Q: What does PBEsol+DMFT give for HfNb2Te6 [P-31m]?
A: The Sommerfeld coefficient is 15.525 mJ/(mol K²).

Task: estimate the r²SCAN result for EuPdTl2 [Cmcm, #63].
Answer: convex hull distance ΔE_hull 0.0 meV atom⁻¹, cohesive energy Ec 3.11 eV/atom, N(EF) 0.62 per eV per atom, γ_band 5.88 mJ/(mol K²), density 11.11 g/cm3 and SOC-corrected formation energy -0.528 eV/atom

Task: estimate the r²SCAN result for Ta4Ga2N [Pbam].
Answer: convex hull distance ΔE_hull 112 meV atom⁻¹, cohesive energy Ec 6.58 eV/atom, N(EF) 0.32 per eV per atom, γ_band 5.32 mJ/(mol K²), density 13.49 g/cm3 and SOC-corrected formation energy -0.550 eV/atom

Q: What does r²SCAN give for ErIrGe [Pnma, #62] (remark: 4f levels left out)?
A: The convex hull distance ΔE_hull is 0.0 meV atom⁻¹, the N(EF) is 0.30 per eV per atom, the γ_band is 2.13 mJ/(mol K²), the density is 13.15 g/cm3 and the SOC-corrected formation energy is -1.051 eV/atom.

Task: estimate the r2SCAN+rVV10 result for Au3Se5 [P1].
Answer: convex hull distance ΔE_hull 104 meV atom⁻¹, cohesive energy Ec 3.08 eV/atom, N(EF) 0.07 per eV per atom, γ_band 1.28 mJ/(mol K²), density 8.12 g/cm3 and SOC-corrected formation energy 0.036 eV/atom

Task: estimate the r²SCAN result for zirconium diantimonide (ZrSb2) [I4/mcm, #140].
Answer: convex hull distance ΔE_hull 32 meV atom⁻¹, cohesive energy Ec 4.20 eV/atom, N(EF) 0.12 per eV per atom, γ_band 0.87 mJ/(mol K²), density 7.58 g/cm3 and SOC-corrected formation energy -0.604 eV/atom

Q: What does r²SCAN give for NbVRu [P4/nmm, #129]?
A: The convex hull distance ΔE_hull is 70 meV atom⁻¹, the cohesive energy Ec is 6.05 eV/atom, the N(EF) is 0.72 per eV per atom, the γ_band is 5.10 mJ/(mol K²) and the density is 9.02 g/cm3.

Task: estimate the PBEsol+DMFT result for RuSn2 [I4/mcm, #140] (-1% (110) biaxial strain).
Answer: Sommerfeld coefficient 5.337 mJ/(mol K²)

Q: What does harmonic phonons (r2SCAN+U, with PBEsol+U's Born charges) give for Fe9O10 [P-1, #2]?
A: The lattice vibrational entropy at 298 K from r²SCAN+U harmonic phonons is 395 J/(mol K), the CV at 298 K (harmonic, r²SCAN+U) is 391 J/(mol K), the min ωph(q) over cell-doubling q (r2SCAN+U, < 0 if imaginary) is 77 cm^-1, the r2SCAN+U top-to-bottom frequency ratio of the first phonon gap (1 if gapless) is 1, the highest zone-centre mode frequency from r²SCAN+U, neglecting LO–TO splitting is 547 cm^-1 and the wavenumber of the largest imaginary mode at the r²SCAN+U level (written as negative, 0 if absent) is 0 cm^-1.

Q: What does r²SCAN give for Ba3CaGa4 [C2/m]?
A: The convex hull distance ΔE_hull is 101 meV atom⁻¹, the cohesive energy Ec is 2.84 eV/atom, the N(EF) is 0.84 per eV per atom, the γ_band is 15.76 mJ/(mol K²) and the density is 4.13 g/cm3.

Task: estimate the r²SCAN result for DyCuSb2 [P4/nmm, #129] (remark: 4f levels left out).
Answer: convex hull distance ΔE_hull 0.0 meV atom⁻¹, N(EF) 0.30 per eV per atom, γ_band 2.80 mJ/(mol K²), density 8.60 g/cm3 and SOC-corrected formation energy -0.701 eV/atom

Q: What does r²SCAN give for V2Ga3Al4 [C2/m]?
A: The convex hull distance ΔE_hull is 89 meV atom⁻¹, the cohesive energy Ec is 3.77 eV/atom, the N(EF) is 0.36 per eV per atom, the γ_band is 7.56 mJ/(mol K²) and the density is 5.27 g/cm3.

Q: What does PBEsol+DMFT give for Fe4Co3PdB4 [Amm2] (+5.4% shear strain between [100] and [010])?
A: The Sommerfeld coefficient is 123.7 mJ/(mol K²).

Task: estimate the r2SCAN+U result for Ag2FeScO4 [P-3m1].
Answer: constant-volume heat capacity at 50 K 36.8 J/(mol K), constant-volume heat capacity at 100 K 75.2 J/(mol K), constant-volume heat capacity at 200 K 132.0 J/(mol K), constant-volume heat capacity at 298 K 161.6 J/(mol K), constant-volume heat capacity at 600 K 188.0 J/(mol K) and constant-volume heat capacity at 1000 K 195.2 J/(mol K)

Q: What does r²SCAN give for Cs2Ni2US4 [C2/m]?
A: The convex hull distance ΔE_hull is 34 meV atom⁻¹, the cohesive energy Ec is 4.36 eV/atom, the N(EF) is 0.45 per eV per atom, the γ_band is 9.45 mJ/(mol K²), the density is 5.66 g/cm3 and the SOC-corrected formation energy is -1.258 eV/atom.

Task: estimate the r²SCAN result for Sr2ZnSn3 [Cm, #8].
Answer: convex hull distance ΔE_hull 50 meV atom⁻¹, cohesive energy Ec 3.04 eV/atom, N(EF) 0.27 per eV per atom, γ_band 3.78 mJ/(mol K²), density 5.41 g/cm3 and SOC-corrected formation energy -0.563 eV/atom